First-principles data

orthorhombic RbBaPS₄ in #62 by r²SCAN+rVV10 => phonon entropy at 50 K 42.0 J/(mol K), phonon entropy at 100 K 99.4 J/(mol K), phonon entropy at 200 K 184.1 J/(mol K), phonon entropy at 298 K 243.6 J/(mol K), phonon entropy at 600 K 357.7 J/(mol K), phonon entropy at 1000 K 444.5 J/(mol K)
rhombohedral ordered Sr₀.₅Ca₀.₅Se in #166 by r²SCAN+rVV10 => phonon entropy at 50 K 7.8 J/(mol K), phonon entropy at 100 K 26.8 J/(mol K), phonon entropy at 200 K 55.8 J/(mol K), phonon entropy at 298 K 74.6 J/(mol K), phonon entropy at 600 K 108.6 J/(mol K), phonon entropy at 1000 K 134.0 J/(mol K)
cubic Cu₆InO₈ in #225 by r2SCAN => phonon entropy at 50 K 16 J/(mol K), phonon entropy at 100 K 66 J/(mol K), phonon entropy at 200 K 184 J/(mol K), phonon entropy at 298 K 290 J/(mol K), phonon entropy at 600 K 516 J/(mol K), phonon entropy at 1000 K 700 J/(mol K)
tetragonal FeSnSbO₆ in #102 by r²SCAN+U => phonon entropy at 50 K 5.4 J/(mol K), phonon entropy at 100 K 29.7 J/(mol K), phonon entropy at 200 K 92.7 J/(mol K), phonon entropy at 298 K 151.2 J/(mol K), phonon entropy at 600 K 282.6 J/(mol K), phonon entropy at 1000 K 391.5 J/(mol K)
orthorhombic molybdenum diphosphide (MoP2) in #36 by r2SCAN => phonon entropy at 50 K 1.2 J/(mol K), phonon entropy at 100 K 9.9 J/(mol K), phonon entropy at 200 K 35.7 J/(mol K), phonon entropy at 298 K 58.5 J/(mol K), phonon entropy at 600 K 105.9 J/(mol K), phonon entropy at 1000 K 142.8 J/(mol K)
monoclinic Ca₅Mn₄O₉ in #8 by r²SCAN+U => phonon entropy at 50 K 14 J/(mol K), phonon entropy at 100 K 81 J/(mol K), phonon entropy at 200 K 248 J/(mol K), phonon entropy at 298 K 389 J/(mol K), phonon entropy at 600 K 675 J/(mol K), phonon entropy at 1000 K 898 J/(mol K)
alpha-bismuth monobromide (BiBr) by r²SCAN+rVV10 => phonon entropy at 50 K 24.4 J/(mol K), phonon entropy at 100 K 50.6 J/(mol K), phonon entropy at 200 K 82.6 J/(mol K), phonon entropy at 298 K 102.0 J/(mol K), phonon entropy at 600 K 136.6 J/(mol K), phonon entropy at 1000 K 162.0 J/(mol K)
CaMn2SnO6 in R3 by r²SCAN+U => phonon entropy at 50 K 8 J/(mol K), phonon entropy at 100 K 37 J/(mol K), phonon entropy at 200 K 113 J/(mol K), phonon entropy at 298 K 182 J/(mol K), phonon entropy at 600 K 334 J/(mol K), phonon entropy at 1000 K 456 J/(mol K)
YbAuSb in P63mc by r2SCAN => phonon entropy at 50 K 36.3 J/(mol K), phonon entropy at 100 K 75.6 J/(mol K), phonon entropy at 200 K 123.3 J/(mol K), phonon entropy at 298 K 152.4 J/(mol K), phonon entropy at 600 K 204.3 J/(mol K), phonon entropy at 1000 K 242.4 J/(mol K)
orthorhombic CaMg₃O₄ in #65 by r2SCAN => phonon entropy at 50 K 1.6 J/(mol K), phonon entropy at 100 K 16.8 J/(mol K), phonon entropy at 200 K 72.8 J/(mol K), phonon entropy at 298 K 128.0 J/(mol K), phonon entropy at 600 K 249.6 J/(mol K), phonon entropy at 1000 K 347.2 J/(mol K)
SrCoRuO6 in P312 by r²SCAN+U => phonon entropy at 50 K 14.4 J/(mol K), phonon entropy at 100 K 45.0 J/(mol K), phonon entropy at 200 K 110.7 J/(mol K), phonon entropy at 298 K 170.1 J/(mol K), phonon entropy at 600 K 302.4 J/(mol K), phonon entropy at 1000 K 410.4 J/(mol K)
monoclinic Ca₂PdNbO₆ in #11 by r2SCAN => phonon entropy at 50 K 9 J/(mol K), phonon entropy at 100 K 44 J/(mol K), phonon entropy at 200 K 127 J/(mol K), phonon entropy at 298 K 199 J/(mol K), phonon entropy at 600 K 352 J/(mol K), phonon entropy at 1000 K 475 J/(mol K)
orthorhombic BZO (BaZrO3) in #74 by r2SCAN => phonon entropy at 50 K 11.5 J/(mol K), phonon entropy at 100 K 38.5 J/(mol K), phonon entropy at 200 K 89.0 J/(mol K), phonon entropy at 298 K 128.0 J/(mol K), phonon entropy at 600 K 206.5 J/(mol K), phonon entropy at 1000 K 268.0 J/(mol K) [observed: BaZrO3 (cubic, Pm-3m): standard entropy 124.7 J/(mol K) (298 K)]
cubic MgMn₂Te₄ in #227 by r²SCAN+rVV10 => phonon entropy at 50 K 50.4 J/(mol K), phonon entropy at 100 K 122.5 J/(mol K), phonon entropy at 200 K 224.7 J/(mol K), phonon entropy at 298 K 289.8 J/(mol K), phonon entropy at 600 K 409.5 J/(mol K), phonon entropy at 1000 K 498.4 J/(mol K)
pyrochlore gadolinium titanate (Gd2Ti2O7) by r2SCAN => phonon entropy at 50 K 30 J/(mol K), phonon entropy at 100 K 75 J/(mol K), phonon entropy at 200 K 167 J/(mol K), phonon entropy at 298 K 245 J/(mol K), phonon entropy at 600 K 412 J/(mol K), phonon entropy at 1000 K 547 J/(mol K)
tetragonal Ba₂ZrTe₂S₂ in #139 by r²SCAN+rVV10 => phonon entropy at 50 K 50.4 J/(mol K), phonon entropy at 100 K 125.3 J/(mol K), phonon entropy at 200 K 226.8 J/(mol K), phonon entropy at 298 K 292.6 J/(mol K), phonon entropy at 600 K 411.6 J/(mol K), phonon entropy at 1000 K 499.8 J/(mol K)
triclinic TiV₃O₈ in #1 by r²SCAN+U => phonon entropy at 50 K 6 J/(mol K), phonon entropy at 100 K 34 J/(mol K), phonon entropy at 200 K 115 J/(mol K), phonon entropy at 298 K 192 J/(mol K), phonon entropy at 600 K 366 J/(mol K), phonon entropy at 1000 K 511 J/(mol K)
orthorhombic Sr₂AlSbTe₅ in #36 by r²SCAN+rVV10 => phonon entropy at 50 K 76.5 J/(mol K), phonon entropy at 100 K 181.8 J/(mol K), phonon entropy at 200 K 316.8 J/(mol K), phonon entropy at 298 K 402.3 J/(mol K), phonon entropy at 600 K 556.2 J/(mol K), phonon entropy at 1000 K 670.5 J/(mol K)
orthorhombic tin(II) sulfide (SnS) in #19 by r²SCAN+rVV10 => phonon entropy at 50 K 13.2 J/(mol K), phonon entropy at 100 K 31.4 J/(mol K), phonon entropy at 200 K 58.8 J/(mol K), phonon entropy at 298 K 77.0 J/(mol K), phonon entropy at 600 K 110.8 J/(mol K), phonon entropy at 1000 K 136.2 J/(mol K) [observed: SnS (B29, Pnma): standard entropy 77 J/(mol K) (298.15 K)]
monoclinic Hg₃VS₂F₆ in #12 by r²SCAN+U+rVV10 => phonon entropy at 50 K 68 J/(mol K), phonon entropy at 100 K 151 J/(mol K), phonon entropy at 200 K 283 J/(mol K), phonon entropy at 298 K 380 J/(mol K), phonon entropy at 600 K 574 J/(mol K), phonon entropy at 1000 K 724 J/(mol K)
cubic barium hexaboride (BaB6) in #221 by r2SCAN => phonon entropy at 50 K 4.2 J/(mol K), phonon entropy at 100 K 17.5 J/(mol K), phonon entropy at 200 K 46.9 J/(mol K), phonon entropy at 298 K 78.4 J/(mol K), phonon entropy at 600 K 163.1 J/(mol K), phonon entropy at 1000 K 242.2 J/(mol K) [observed: standard entropy 24.52 cal/(mol K) (298 K)]
cubic ordered Sr₀.₂₅Ca₀.₇₅F₂ in #221 by r2SCAN => phonon entropy at 50 K 3.0 J/(mol K), phonon entropy at 100 K 15.9 J/(mol K), phonon entropy at 200 K 47.1 J/(mol K), phonon entropy at 298 K 72.0 J/(mol K), phonon entropy at 600 K 120.9 J/(mol K), phonon entropy at 1000 K 158.4 J/(mol K)
monoclinic CuNb₃O₈ in #14 by r2SCAN => phonon entropy at 50 K 16 J/(mol K), phonon entropy at 100 K 60 J/(mol K), phonon entropy at 200 K 157 J/(mol K), phonon entropy at 298 K 240 J/(mol K), phonon entropy at 600 K 420 J/(mol K), phonon entropy at 1000 K 565 J/(mol K)
hexagonal lithium antimonide (Li3Sb) by r2SCAN => phonon entropy at 50 K 10.8 J/(mol K), phonon entropy at 100 K 33.6 J/(mol K), phonon entropy at 200 K 77.2 J/(mol K), phonon entropy at 298 K 110.0 J/(mol K), phonon entropy at 600 K 175.2 J/(mol K), phonon entropy at 1000 K 225.2 J/(mol K)
γ-manganese dioxide (MnO2) in #12 by r²SCAN+U => phonon entropy at 50 K 0.9 J/(mol K), phonon entropy at 100 K 5.4 J/(mol K), phonon entropy at 200 K 21.3 J/(mol K), phonon entropy at 298 K 38.7 J/(mol K), phonon entropy at 600 K 81.0 J/(mol K), phonon entropy at 1000 K 116.7 J/(mol K) [observed: MnO2 (pyrolusite, P42/mnm): standard entropy 53 J/(mol K) (298 K)]
cubic Y₄FeGa₁₂ in #229 by r2SCAN => phonon entropy at 50 K 61 J/(mol K), phonon entropy at 100 K 216 J/(mol K), phonon entropy at 200 K 457 J/(mol K), phonon entropy at 298 K 615 J/(mol K), phonon entropy at 600 K 906 J/(mol K), phonon entropy at 1000 K 1120 J/(mol K)
tetragonal PbZr₃O₈ in #121 by r2SCAN => phonon entropy at 50 K 18 J/(mol K), phonon entropy at 100 K 64 J/(mol K), phonon entropy at 200 K 161 J/(mol K), phonon entropy at 298 K 244 J/(mol K), phonon entropy at 600 K 425 J/(mol K), phonon entropy at 1000 K 571 J/(mol K)
LaCr2Al20 in Fd-3m by r2SCAN => phonon entropy at 50 K 30 J/(mol K), phonon entropy at 100 K 143 J/(mol K), phonon entropy at 200 K 393 J/(mol K), phonon entropy at 298 K 586 J/(mol K), phonon entropy at 600 K 964 J/(mol K), phonon entropy at 1000 K 1251 J/(mol K)
orthorhombic YMnGaO₅ in #55 by r²SCAN+U => phonon entropy at 50 K 4.0 J/(mol K), phonon entropy at 100 K 23.2 J/(mol K), phonon entropy at 200 K 77.6 J/(mol K), phonon entropy at 298 K 128.8 J/(mol K), phonon entropy at 600 K 245.6 J/(mol K), phonon entropy at 1000 K 342.4 J/(mol K)
Ruddlesden-Popper bilayer calcium ruthenate (Ca3Ru2O7) by r2SCAN => phonon entropy at 50 K 10 J/(mol K), phonon entropy at 100 K 49 J/(mol K), phonon entropy at 200 K 150 J/(mol K), phonon entropy at 298 K 238 J/(mol K), phonon entropy at 600 K 424 J/(mol K), phonon entropy at 1000 K 571 J/(mol K)
triclinic Sr₂Cu(HSeO₃)₂(SeO₃)₂ in #2 by r2SCAN => phonon entropy at 50 K 46 J/(mol K), phonon entropy at 100 K 145 J/(mol K), phonon entropy at 200 K 319 J/(mol K), phonon entropy at 298 K 458 J/(mol K), phonon entropy at 600 K 754 J/(mol K), phonon entropy at 1000 K 998 J/(mol K)
orthorhombic KGd₂CuSe₄ in #63 by r²SCAN+rVV10 => phonon entropy at 50 K 44.0 J/(mol K), phonon entropy at 100 K 126.4 J/(mol K), phonon entropy at 200 K 244.8 J/(mol K), phonon entropy at 298 K 320.0 J/(mol K), phonon entropy at 600 K 457.6 J/(mol K), phonon entropy at 1000 K 558.4 J/(mol K)